At the r2SCAN+rVV10 level, Y4Bi2N (I4/mmm) shows an average net Bader charge per Y atom of 1.51 e, an average net Bader charge per Bi atom of -2.01 e and an average net Bader charge per N atom of -2.03 e.
At the r²SCAN level, Ba4YNb3O12 (Im-3m) shows an average net Bader charge per Ba atom of 1.58 e, an average net Bader charge per Y atom of 2.16 e, an average net Bader charge per Nb atom of 2.61 e and an average net Bader charge per O atom of -1.36 e.